{"formula": "Li6N2OSr", "sg": "P-6m2, No. 187", "xc": "r2SCAN", "total magnetic moment [μB/formula unit]": 0.00}
{"formula": "CdIn2SnN4 (cadmium indium tin nitride)", "sg": "I-42m, No. 121", "xc": "r2SCAN+rVV10", "net magnetic moment [μB per formula unit]": 0.00}